Calculated properties

crystal	symmetry	theory	plasma frequency [eV]	rms Fermi velocity [×10⁵ m/s]	resistivity times mean free path [×10⁻¹⁶ Ω m²]	lowest plasma frequency [eV]	highest plasma frequency [eV]	resistivity times mean free path along best axis [×10⁻¹⁶ Ω m²]
Ti-Co-Ir compound Ti<sub>2</sub>CoIr<sub>9</sub>	P4/mmm	r²SCAN	4.28	3.70	11.4	3.92	4.45	11.0